Calculated properties

We ran DFT-r2SCAN on antiperovskite MgCo₃C and found that its average net Bader charge per Mg atom is 1.60 e, its average net Bader charge per Co atom is -0.11 e and its average net Bader charge per C atom is -1.27 e.
When Sc2Ga2Al in P4/mbm is calculated with DFT-r2SCAN, the average net Bader charge per Sc atom is 1.48 e, the average net Bader charge per Ga atom is -1.75 e and the average net Bader charge per Al atom is 0.54 e.
We ran DFT-r2SCAN on TlYMo2O8 in P-3m1 and found that its average net Bader charge per Tl atom is 0.87 e, its average net Bader charge per Y atom is 2.34 e, its average net Bader charge per Mo atom is 2.74 e and its average net Bader charge per O atom is -1.09 e.
We ran DFT-r2SCAN on RbVO₃ in Pbcm, orthorhombic and found that its average net Bader charge per Rb atom is 0.89 e, its average net Bader charge per V atom is 2.24 e and its average net Bader charge per O atom is -1.04 e.
We ran DFT-r2SCAN on PrMoO₄Cl in P2₁/c, monoclinic and found that its average net Bader charge per Pr atom is 2.31 e, its average net Bader charge per Mo atom is 2.80 e, its average net Bader charge per O atom is -1.09 e and its average net Bader charge per Cl atom is -0.76 e.
We ran DFT-r2SCAN on NaGaSiO4 in P63 and found that its average net Bader charge per Na atom is 0.90 e, its average net Bader charge per Ga atom is 1.99 e, its average net Bader charge per Si atom is 3.32 e and its average net Bader charge per O atom is -1.55 e.
We ran DFT-r2SCAN on CaY2Mg5 in I4/mmm and found that its average net Bader charge per Ca atom is 1.17 e, its average net Bader charge per Y atom is 0.92 e and its average net Bader charge per Mg atom is -0.60 e.
We ran DFT-r2SCAN on TaNbCrMn in F-43m and found that its average net Bader charge per Ta atom is 0.42 e, its average net Bader charge per Nb atom is 0.62 e, its average net Bader charge per Cr atom is -0.30 e and its average net Bader charge per Mn atom is -0.75 e.
We ran DFT-r2SCAN on SrMgIn₁₁ in C2/m, monoclinic and found that its average net Bader charge per Sr atom is 1.41 e, its average net Bader charge per Mg atom is 1.46 e and its average net Bader charge per In atom is -0.26 e.
When Mg₄Pd₂Ga₃ in C2/m, monoclinic is calculated with DFT-r2SCAN, the average net Bader charge per Mg atom is 1.53 e, the average net Bader charge per Pd atom is -1.89 e and the average net Bader charge per Ga atom is -0.77 e.
We ran DFT-r2SCAN on TiCuSi₂ in I4/mmm, tetragonal and found that its average net Bader charge per Ti atom is 1.31 e, its average net Bader charge per Cu atom is -0.29 e and its average net Bader charge per Si atom is -0.51 e.
We ran DFT-r2SCAN on Mn₃FeAs₂ in Ibam, orthorhombic and found that its average net Bader charge per Mn atom is 0.72 e, its average net Bader charge per Fe atom is 0.25 e and its average net Bader charge per As atom is -1.21 e.